Within SevenNet-l3i5 (machine-learned potential), B2 YRh (Pm-3m, #221) is found to have a volume of the unit cell of 40.78 Å³, a number of atoms in the cell of 2 and a volume per atom of 20.39 Å³.

monoclinic Mg<sub>2</sub>CdSe<sub>3</sub> (Cc, #9) was studied in hybrid DFT (HSE06), where its volume of the unit cell (24 atoms) equals 651.1 Å³ and its volume per atom equals 27.13 Å³.